CuAuAgIn2 [P3m1, No. 156] by PET-OMat-S (machine-learned potential) => conventional cell volume (5 atoms) 101.0 Å³
Sn [Pm-3m, No. 221] by PET-MAD-S 1.6 (machine-learned potential) => unit cell volume 28.61 Å³, number of atoms in the cell 1
alpha-quartz SiO2 [P3221, No. 154] by BKS (force field) => volume of the unit cell (Z = 3) 114.5 Å³, volume per atom 12.72 Å³
In2Al5GaP6Sb2 [Pm, No. 6] by PET-OMAD-S (machine-learned potential) => cell volume 376.6 Å³, number of atoms in the cell 16, volume per atom 23.54 Å³
LaScB2S6 [R-3, No. 148] by r2SCAN => unit cell volume (hexagonal axes) 661.2 Å³, number of formula units Z 3
Cs2InNbSe4 [C2, No. 5] by r²SCAN+rVV10 => unit cell volume 613.0 Å³, number of formula units Z 2
Rb2MgSiS4 [I-42m, No. 121] by PBEsol => unit cell volume (Z = 2) 395.0 Å³, volume per atom 24.69 Å³
Sn2SeTe3 [P-6m2, No. 187] by rev-vdW-DF2 => cell volume 357.6 Å³, number of formula units Z 2
MnFe5RhPt [P4mm, No. 99] by r2SCAN => unit cell volume 103.8 Å³, number of atoms in the cell 8, volume per atom 12.97 Å³
Ca2AuMg [P4/mmm, No. 123] by r2SCAN => unit cell volume 105.2 Å³, number of atoms in the cell 4
InGaSb2 [F-43m] by PBEsol+D3 => volume of the conventional unit cell 2019 Å³, number of formula units Z 16
In4C2SSe [I-4, No. 82] by PET-OMat-S+D3(BJ) (machine-learned potential) => unit cell volume 341.8 Å³, number of atoms in the cell 16, volume per atom 21.36 Å³
TaVGa2 [Amm2] by PBEsol => cell volume V 120.7 Å³, number of atoms in the cell 8
Fe2NiSn [F-43m] by r²SCAN+rVV10 => cell volume V (16 atoms) 212.7 Å³
TiSiO4 [Cmmm, No. 65] by PBE => cell volume V (12 atoms) 113.0 Å³
Nb2SnS2Se4 [P3m1, No. 156] by rVV10 => unit-cell volume (Z = 1) 207.9 Å³